MACE-MPA-0 (machine-learned potential) gives InAlO$_3$ in Cm, #8 a volume of the conventional unit cell (Z = 4) of 235.9 Å³.